InAsO4 in Pnma, at 300 K by r2SCAN -> frequency at 50% cumulative lattice thermal conductivity for 100 nm grains 67 cm^-1, frequency at 90% cumulative lattice thermal conductivity for 100 nm grains 181 cm^-1
tetragonal Mo$_{2}$LaSrO$_{8}$ in I$\bar{4}$, no. 82, temp. 600 K by r2SCAN+U -> frequency at 50% cumulative lattice thermal conductivity for 100 nm grains 58 cm^-1, frequency at 90% cumulative lattice thermal conductivity for 100 nm grains 218 cm^-1
Ba2ZnWO6 in Fm-3m, at 600 K by r2SCAN -> frequency at 50% cumulative lattice thermal conductivity for 100 nm grains 87 cm^-1, frequency at 90% cumulative lattice thermal conductivity for 100 nm grains 402 cm^-1
rhombohedral Sn$_{4}$MgTe$_{5}$ in R$\bar{3}$m, no. 166, temp. 300 K by r2SCAN+rVV10 (remark: These force constants put the top of the spectrum at 202 cm⁻¹, where frozen waves give 222, so the fit is doubtful) -> frequency at 50% cumulative lattice thermal conductivity for 100 nm grains 46 cm^-1, frequency at 90% cumulative lattice thermal conductivity for 100 nm grains 96 cm^-1
cubic Bi$_{5}$AgTe$_{8}$ in F$\bar{4}$3m, no. 216, temp. 300 K by r2SCAN+rVV10 -> frequency at 50% cumulative lattice thermal conductivity for 100 nm grains 16 cm^-1, frequency at 90% cumulative lattice thermal conductivity for 100 nm grains 74 cm^-1
ReBr3 in R-3m, at 300 K by r2SCAN+rVV10 -> frequency at 50% cumulative lattice thermal conductivity for 100 nm grains 19 cm^-1, frequency at 90% cumulative lattice thermal conductivity for 100 nm grains 62 cm^-1
cubic AlRhRuTi in F$\bar{4}$3m, no. 216, temp. 300 K by r2SCAN -> frequency at 50% cumulative lattice thermal conductivity for 100 nm grains 148 cm^-1, frequency at 90% cumulative lattice thermal conductivity for 100 nm grains 264 cm^-1
YAuO3 in P21/m, at 300 K by r2SCAN -> frequency at 50% cumulative lattice thermal conductivity for 100 nm grains 95 cm^-1, frequency at 90% cumulative lattice thermal conductivity for 100 nm grains 245 cm^-1
monoclinic HfLa$_{2}$O$_{5}$ in C2/c, no. 15, temp. 300 K by r2SCAN -> frequency at 50% cumulative lattice thermal conductivity for 100 nm grains 65 cm^-1, frequency at 90% cumulative lattice thermal conductivity for 100 nm grains 291 cm^-1
triclinic In$_{2}$ZnTeSe$_{3}$ in P1, no. 1, temp. 600 K by r2SCAN+rVV10 -> frequency at 50% cumulative lattice thermal conductivity for 100 nm grains 36 cm^-1, frequency at 90% cumulative lattice thermal conductivity for 100 nm grains 67 cm^-1
orthorhombic BiCa$_{3}$Te in Cmce, no. 64, temp. 300 K by r2SCAN+rVV10 -> frequency at 50% cumulative lattice thermal conductivity for 100 nm grains 36 cm^-1, frequency at 90% cumulative lattice thermal conductivity for 100 nm grains 116 cm^-1
orthorhombic ZrMgN$_{2}$ in Pnma, no. 62, temp. 300 K by r2SCAN -> frequency at 50% cumulative lattice thermal conductivity for 100 nm grains 115 cm^-1, frequency at 90% cumulative lattice thermal conductivity for 100 nm grains 280 cm^-1
trigonal WSc$_{2}$Ba$_{3}$O$_{9}$ in P$\bar{3}$m1, no. 164, temp. 600 K by r2SCAN -> frequency at 50% cumulative lattice thermal conductivity for 100 nm grains 81 cm^-1, frequency at 90% cumulative lattice thermal conductivity for 100 nm grains 331 cm^-1
hexagonal AgY$_{3}$GeS$_{7}$ in P6$_{3}$, no. 173, temp. 300 K by r2SCAN -> frequency at 50% cumulative lattice thermal conductivity for 100 nm grains 48 cm^-1, frequency at 90% cumulative lattice thermal conductivity for 100 nm grains 103 cm^-1
tetragonal BeMgSe$_{2}$ in I$\bar{4}$2d, no. 122, temp. 600 K by r2SCAN -> frequency at 50% cumulative lattice thermal conductivity for 100 nm grains 74 cm^-1, frequency at 90% cumulative lattice thermal conductivity for 100 nm grains 147 cm^-1
monoclinic SrSnP$_{2}$O$_{8}$ in C2/c, no. 15, temp. 300 K by r2SCAN -> frequency at 50% cumulative lattice thermal conductivity for 100 nm grains 66 cm^-1, frequency at 90% cumulative lattice thermal conductivity for 100 nm grains 258 cm^-1
RhSb2 in P21/c, at 600 K by r2SCAN -> frequency at 50% cumulative lattice thermal conductivity for 100 nm grains 73 cm^-1, frequency at 90% cumulative lattice thermal conductivity for 100 nm grains 151 cm^-1
Yb2RuH6 in Fm-3m, at 300 K by r2SCAN -> frequency at 50% cumulative lattice thermal conductivity for 100 nm grains 65 cm^-1, frequency at 90% cumulative lattice thermal conductivity for 100 nm grains 109 cm^-1
rhombohedral bismuth magnesium titanate in R3, no. 146, temp. 300 K by r2SCAN -> frequency at 50% cumulative lattice thermal conductivity for 100 nm grains 51 cm^-1, frequency at 90% cumulative lattice thermal conductivity for 100 nm grains 242 cm^-1
monoclinic SbO$_{2}$F in C2/c, no. 15, temp. 600 K by r2SCAN -> frequency at 50% cumulative lattice thermal conductivity for 100 nm grains 95 cm^-1, frequency at 90% cumulative lattice thermal conductivity for 100 nm grains 257 cm^-1
trigonal CoZnTeO$_{6}$ in P$\bar{3}$1c, no. 163, temp. 600 K by r2SCAN+U -> frequency at 50% cumulative lattice thermal conductivity for 100 nm grains 87 cm^-1, frequency at 90% cumulative lattice thermal conductivity for 100 nm grains 322 cm^-1
monoclinic Cu$_{2}$La$_{2}$O$_{5}$ in C2/m, no. 12, temp. 600 K by r2SCAN -> frequency at 50% cumulative lattice thermal conductivity for 100 nm grains 74 cm^-1, frequency at 90% cumulative lattice thermal conductivity for 100 nm grains 303 cm^-1
Sr3BN3 in P4/mmm, at 600 K by r2SCAN -> frequency at 50% cumulative lattice thermal conductivity for 100 nm grains 85 cm^-1, frequency at 90% cumulative lattice thermal conductivity for 100 nm grains 274 cm^-1
tetragonal BeGeSb$_{2}$ in I$\bar{4}$2d, no. 122, temp. 300 K by r2SCAN+rVV10 -> frequency at 50% cumulative lattice thermal conductivity for 100 nm grains 66 cm^-1, frequency at 90% cumulative lattice thermal conductivity for 100 nm grains 113 cm^-1